DFT results

| crystal | space group | theory | remark | magnetic moment [μB/formula unit] |
|---|---|---|---|---|
| CuNiO<sub>2</sub> (copper nickel oxide) | C2/c | AM05+SOC | other calculations of this phase find no net moment | 0.89 |
| Ba<sub>4</sub>CaCu<sub>2</sub>O<sub>6</sub>(CO<sub>3</sub>) | Cmm2 | r2SCAN+U+rVV10 | - | 0.00 |
| YHfF<sub>7</sub> (yttrium hafnium fluoride) | P2<sub>1</sub> | r2SCAN | - | 0.00 |
| Mn<sub>3</sub>FePd<sub>4</sub> intermetallic | P2/m | PBEsol | another spin order may be lower | 15.98 |
| Sc<sub>2</sub>RhGa intermetallic | P4/mmm | r2SCAN | - | 0.00 |
| MgHf<sub>2</sub>TiN<sub>4</sub> (magnesium hafnium titanium nitride) | R-3m | r2SCAN | - | 0.00 |
| CsSbSe<sub>2</sub> | P2<sub>1</sub>/c | r2SCAN | - | 0.00 |
| TlAlMo2O8 | P-3m1 | r2SCAN | - | 0.00 |
| KCuCrSe<sub>2</sub>S | P2<sub>1</sub>/m | r2SCAN | - | 2.43 |
| Sc4N3Br | P3m1 | r2SCAN | - | 0.42 |
| CsRbNi<sub>2</sub>Cl<sub>6</sub> (cesium rubidium nickel chloride) | P-6m2 | r2SCAN | another spin order may be lower | 4.0 |
| HfVSe<sub>2</sub>Te<sub>2</sub> | P-3m1 | rMS-RPBEl | another spin order may be lower | 1.26 |
| Sc2MnTiO6 | R3 | r2SCANh | other calculations of this phase find no net moment | 5.0 |
| Fe<sub>3</sub>Co<sub>2</sub> intermetallic | P-3m1 | LDA | another spin order may be lower | 11.29 |
| ytterbium(II) bromide (YbBr<sub>2</sub>) | Pbca | r2SCAN | - | 0.00 |
| Sr<sub>5</sub>Ga<sub>6</sub>O<sub>14</sub> (strontium gallium oxide) | P2<sub>1</sub>/c | r2SCAN | - | 0.00 |